Task: estimate the r²SCAN result for the (100) face of TiMo$_{3}$C$_{3}$ (titanium molybdenum carbide) in No. 51 (remark: on (100), nearest to C and Ti).
Answer: DFT-r2SCAN reaction barrier for H$_{2}$O dissociation from the adsorbed molecular precursor 0.68 eV, transition-state energy E$_{TS}$ for dissociative adsorption of H$_{2}$O (r²SCAN) 0 eV and r2SCAN energy of H$_{2}$O fragments coadsorbed on neighboring sites -0.52 eV